Computed values

- ruthenium oxide RuO₄ (space group C2/c), -1% biaxial strain in the (100) plane: G0W0+BSE spectral position of the lowest-energy bright exciton 3.744 eV
- RbPtO6I (space group P-31c): HSE06+BSE spectral position of the lowest-energy bright exciton 3.225 eV